Calculations on Tl2GeTe3O12 [R-3m] with r²SCAN yield an energy above hull of 0.0 meV/atom, a cohesive energy of 3.89 eV/atom, a density of 7.02 g/cm³ and a formation energy with spin-orbit coupling of -1.134 eV/atom.
With r²SCAN, we obtain for SrCu2GeSe4 [Ama2] an electron density of states mass of 0.97 m_e, an effective density of conduction states at 300 K of 2.4e+19 per cm³, a distance to the next conduction band of 0.49 eV, a hole mass of 1.0 m_e, a hole density of states mass of 1.8 m_e and an effective density of valence states at 300 K of 6.1e+19 per cm³.
With r²SCAN+rVV10, we obtain for Tl3PS4 [Pnma] (for T = 300 K) a frequency below which heat is carried (50%) of 18 cm-1 and a frequency below which heat is carried (90%) of 103 cm-1.
Calculations on amorphous Al0.9Ga0.1O1.5 on 4H-SiC with dielectric-dependent PBE0 (remark: a learned potential made the glass) yield a calculated insulator gap of 6.799 eV.